DFT-r2SCAN predicts that BaPtP in P213 has a states at the Fermi level of 0.31 per eV per atom.
DFT-r2SCAN predicts that PdAuZn2 in Fm-3m has a states at the Fermi level of 0.29 per eV per atom.
DFT-r2SCAN gives Y2Cu2Zn in P4/mbm a states at the Fermi level of 0.86 per eV per atom.
DFT-r2SCAN gives Y2Pd4InSn in P-3m1 a states at the Fermi level of 0.56 per eV per atom.
DFT-r2SCAN predicts that O3-type sodium titanium disulfide has a states at the Fermi level of 0.26 per eV per atom.
r2SCAN+rVV10 gives BaCu3Te3 in P63/m a states at the Fermi level of 0.50 per eV per atom.
DFT-r2SCAN predicts that CaCuGa in Imm2 has a states at the Fermi level of 0.40 per eV per atom.
r2SCAN+rVV10 gives AgBr2 in C2/m a states at the Fermi level of 0.67 per eV per atom.
r2SCAN+rVV10 gives Sr5Mg2Sb5F in Cmcm a states at the Fermi level of 0.043 per eV per atom.
DFT-r2SCAN predicts that La2Ni4RhSi3 in P-4m2 has a states at the Fermi level of 0.81 per eV per atom.
r2SCAN+rVV10 predicts that CsTl4Sb2 in Cmmm has a states at the Fermi level of 0.31 per eV per atom.
DFT-r2SCAN gives YbPdAl in Pnma a states at the Fermi level of 0.91 per eV per atom.
DFT-r2SCAN gives EuOs4B4 in P42/n a states at the Fermi level of 0.64 per eV per atom.
DFT-r2SCAN predicts that Sr2AgAu3Ge4 in P-4m2 has a states at the Fermi level of 0.35 per eV per atom.
DFT-r2SCAN predicts that Y3AgAl3Sn2 in P-62m has a states at the Fermi level of 0.38 per eV per atom.
DFT-r2SCAN predicts that LaFeHf2N4 in Cmcm has a states at the Fermi level of 0.18 per eV per atom.
DFT-r2SCAN gives HfPtAl2 in Cmcm a states at the Fermi level of 0.31 per eV per atom.
DFT-r2SCAN gives ScHfZnIn in P4mm a states at the Fermi level of 0.46 per eV per atom.
r2SCAN+U gives MnIn2SbO8 in Cmmm a states at the Fermi level of 0.17 per eV per atom.
DFT-r2SCAN predicts that GdPuMn2As2O2 in P4mm has a states at the Fermi level of 0.16 per eV per atom.
DFT-r2SCAN predicts that PdGaO2 in R-3m has a states at the Fermi level of 0.11 per eV per atom.
DFT-r2SCAN gives Ca2Cu4Al5 in Fmmm a states at the Fermi level of 0.28 per eV per atom.
DFT-r2SCAN predicts that Sc6Sn2O in P-3m1 has a states at the Fermi level of 0.56 per eV per atom.
r2SCAN+rVV10 gives RhV3S8 in C2 a states at the Fermi level of 0.024 per eV per atom.